Within r²SCAN, CrB-type vanadium monoboride is found to have a unit cell volume (8 atoms) of 71.73 Å³.
Within EAM (force field), monoclinic Ag3 Ti2 [C2/m, no. 12] is found to have a unit cell volume of 175.5 Å³ and a number of atoms in the cell of 10.
ZnAl4As4Se [R3m] was studied in r²SCAN, where its unit-cell volume (hexagonal axes) equals 685.9 Å³ and its number of atoms in the cell equals 30.
Within r²SCAN, monoclinic Ge9 Sn1 [P21, no. 4] is found to have a cell volume of 480.4 Å³ and a number of formula units Z of 2.
Within r²SCAN, rhombohedral Cs5 Cu1 Sb2 [R-3m, no. 166] is found to have a unit-cell volume (hexagonal axes, Z = 3) of 1074 Å³.
Within r²SCAN+rVV10, rhombohedral Se3 Sr4 [R-3m, no. 166] is found to have a unit cell volume (hexagonal axes, 21 atoms) of 722.0 Å³ and a volume per atom of 34.38 Å³.
β-germanium(IV) bromide was studied in CHGNet 0.3.0+D3(BJ) (machine-learned potential), where its conventional cell volume equals 665.7 Å³ and its number of formula units Z equals 4.
CaPd2As2P2 [Immm] was studied in PET-MAD-S 1.6 (machine-learned potential), where its volume of the unit cell equals 290.6 Å³ and its number of formula units Z equals 2.
SnReS3Se [C2/m] was studied in r²SCAN+D3(BJ), where its volume of the unit cell equals 502.0 Å³ and its number of atoms in the cell equals 24.
tetragonal Br1 Cs1 K2 O1 [P4/mmm, no. 123] was studied in MACE-MPA-0 (machine-learned potential), where its unit cell volume (5 atoms) equals 165.5 Å³.
orthorhombic Ag2 Ba1 Te2 [Pnma, no. 62] was studied in r²SCAN+rVV10, where its unit cell volume equals 593.8 Å³, its number of formula units Z equals 4 and its volume per atom equals 29.69 Å³.
KScTi2O6 [C2/c] was studied in r²SCAN, where its cell volume (40 atoms) equals 632.8 Å³.
Within r²SCAN, La10Bi8O27 [P1] is found to have a unit-cell volume (Z = 1) of 817.7 Å³ and a volume per atom of 18.17 Å³.
Sc2AlGa [Amm2] was studied in GGA-PBEsol, where its unit-cell volume (8 atoms) equals 154.3 Å³ and its volume per atom equals 19.29 Å³.
hexagonal Fe1 Os3 Zr2 [P63/mmc, no. 194] was studied in r²SCAN, where its conventional cell volume (12 atoms) equals 195.6 Å³.
Within GGA-PBEsol, Bi2AsSeS [C2/m] is found to have a unit cell volume of 517.8 Å³ and a number of formula units Z of 4.
Zn3Se2Te [I-4m2] was studied in SCAN, where its cell volume V equals 290.8 Å³ and its number of formula units Z equals 2.
SrIr4In2Ge4 [I-42m] was studied in r²SCAN, where its unit cell volume (22 atoms) equals 423.1 Å³.
tetragonal Co1 Ga3 [P42/mnm, no. 136] was studied in r²SCAN, where its cell volume V equals 244.5 Å³ and its number of atoms in the cell equals 16.
LaCrO4 [P21/c] was studied in HSE, where its unit cell volume (Z = 4) equals 329.0 Å³ and its volume per atom equals 13.71 Å³.
Within r²SCAN+rVV10, rhombohedral Ge1 Na1 P1 [R3m, no. 160] is found to have a unit-cell volume (hexagonal axes, Z = 3) of 192.4 Å³.
Hf3GeO8 [I-42m] was studied in vdW-DF3-opt2, where its unit cell volume (Z = 2) equals 259.1 Å³.
Within LAK, tetragonal strontium titanium oxide [P4mm, no. 99] (remark: doubtful) is found to have a unit cell volume of 61.27 Å³ and a number of atoms in the cell of 5.
Within r²SCAN+rVV10, orthorhombic stannous tungstate is found to have a unit-cell volume (Z = 4) of 325.0 Å³.
2-manganese tetraphosphide [P-1, no. 2] was studied in r²SCAN, where its cell volume V equals 145.1 Å³ and its number of atoms in the cell equals 10.
Within GGA-PBE, orthorhombic Au4 K1 V6 [Fddd, no. 70] is found to have a unit cell volume of 1650 Å³, a number of formula units Z of 8 and a volume per atom of 18.75 Å³.
Within r²SCAN+rVV10, monoclinic magnesium chlorite [C2/m, no. 12] is found to have a unit-cell volume (Z = 2) of 190.5 Å³ and a volume per atom of 13.61 Å³.
Within HSE, cubic Ni4 Sc1 Zn1 [F-43m, no. 216] is found to have a unit cell volume of 301.6 Å³ and a number of atoms in the cell of 24.
Within r²SCAN, orthorhombic Hf3 In1 Ti1 [Cmcm, no. 63] is found to have a unit cell volume of 419.7 Å³ and a number of formula units Z of 4.
Within r²SCAN, tetragonal Cu1 Ga1 Hg2 Te4 [I-42m, no. 121] is found to have a unit cell volume of 499.2 Å³ and a number of atoms in the cell of 16.
hcp zirconium was studied in MEAM (force field), where its cell volume V equals 46.33 Å³, its number of atoms in the cell equals 2 and its volume per atom equals 23.17 Å³.
orthorhombic Ga2 Sr1 Zn1 [Cmcm, no. 63] was studied in GGA-PBEsol, where its cell volume equals 330.4 Å³, its number of atoms in the cell equals 16 and its volume per atom equals 20.65 Å³.